Crystal, Space group, Method, Result
RbMo₂₆Bi₄, "P4/mmm, tetragonal", r2SCAN, unit-cell volume (Z = 1) 582.5 Å³
Ag2CuTaTe4, P-42m, r2SCAN, unit-cell volume 246.6 Å³; number of formula units Z 1